Calculated properties

Crystal  Symmetry  Method  Remark  Result
VW2S4  No. 12  HSE06  -  conventional cell volume 232.2 Å³; number of atoms in the cell 14
NiB4  No. 166  HSE06  -  conventional cell volume (hexagonal axes) 107.8 Å³; number of formula units Z 3; volume per atom 7.189 Å³
Cd3Mg4S6Se  No. 160  optPBE-vdW  -  conventional cell volume (hexagonal axes, 42 atoms) 1049 Å³; volume per atom 24.97 Å³
GaSn4  No. 68  PET-MAD-S 1.6 (machine-learned potential)  doubtful: it relaxed to a cell whose proportions differ from the given one's by over 8%  conventional cell volume 531.4 Å³; number of formula units Z 4
AcMn3Cr4O12  Im-3  r2SCAN+U  -  conventional cell volume 413.2 Å³; number of formula units Z 2
Sr2RuRh3Si4  P-4m2  r²SCAN  -  conventional cell volume 180.8 Å³; number of formula units Z 1
PbHgBr2I2  C2/m  LDA+U  -  conventional cell volume (12 atoms) 399.7 Å³
Ba2ZrSnO6  No. 123  PBEsol  -  conventional cell volume (10 atoms) 144.1 Å³; volume per atom 14.41 Å³
KNaMg2Bi2  No. 99  LDA  -  conventional cell volume 178.2 Å³; number of formula units Z 1; volume per atom 29.69 Å³
Cu4Cd2Si2Te5S3  No. 1  HSE06  -  conventional cell volume 395.7 Å³; number of formula units Z 1
IrPtSi2  No. 11  PBEsol  -  conventional cell volume 115.9 Å³; number of atoms in the cell 8
Y3Mg2In  No. 164  r²SCAN  -  conventional cell volume (6 atoms) 162.2 Å³
Bi2MnFeO6  No. 8  r2SCAN+rVV10  -  conventional cell volume (Z = 2) 259.2 Å³
AlB2-type calcium disilicide  -  HSE06  -  conventional cell volume (3 atoms) 60.99 Å³; volume per atom 20.33 Å³
CaRu2As2  No. 139  PBEsol  -  conventional cell volume 176.8 Å³; number of atoms in the cell 10
CuInSnS4  Imma  r²SCAN  -  conventional cell volume 582.7 Å³; number of formula units Z 4
AuIF6  No. 148  PBEsol  -  conventional cell volume (hexagonal axes, Z = 3) 505.8 Å³; volume per atom 21.08 Å³
cubic barium dichloride  -  LDA  -  conventional cell volume (12 atoms) 361.3 Å³
InAl3N2P2  Cmm2  r²SCAN  -  conventional cell volume (16 atoms) 255.4 Å³
Zn2NBr  No. 62  PBE  -  conventional cell volume (Z = 4) 301.1 Å³
Sr4PbSeI2  P2/m  r²SCAN  -  conventional cell volume 310.7 Å³; number of formula units Z 1; volume per atom 38.84 Å³
AgCuSn  No. 187  r2SCAN+D3(BJ)  -  conventional cell volume 53.60 Å³; number of atoms in the cell 3
Ti2Ag5  R-3m  r²SCAN  -  conventional cell volume (hexagonal axes, Z = 3) 363.8 Å³
Cs2(OH)Cl  No. 11  r2SCAN+rVV10  -  conventional cell volume 250.6 Å³; number of atoms in the cell 10; volume per atom 25.06 Å³
SrPdSb  No. 109  r²SCAN  -  conventional cell volume 325.9 Å³; number of formula units Z 4
CoNiGeSi  No. 6  PBE  -  conventional cell volume (Z = 2) 102.7 Å³
Ti3MoIr2  No. 65  BLYP  -  conventional cell volume 189.2 Å³; number of formula units Z 2
Au3In2Sb  No. 12  PBEsol  -  conventional cell volume (Z = 2) 251.6 Å³
Ag4IrCu  No. 97  PBEsol  -  conventional cell volume (12 atoms) 196.4 Å³
TiO2 (titanium(IV) oxide)  No. 227  r²SCAN  -  conventional cell volume (24 atoms) 584.3 Å³; volume per atom 24.34 Å³
CuReO3F2  No. 11  r²SCAN  -  conventional cell volume 181.6 Å³; number of formula units Z 2; volume per atom 12.97 Å³
CsCl-type HfCo  -  r2SCAN+D4  -  conventional cell volume 31.66 Å³; number of atoms in the cell 2